Simulation summary

Calculations on an arsenic-on-indium antisite in Li4InAsO6 (space group C2) with r²SCAN with HSE06 band edges (remark: further charges may be stable) yield an emission FWHM at 300 K for hole capture in charge state 0 of 0.76 eV.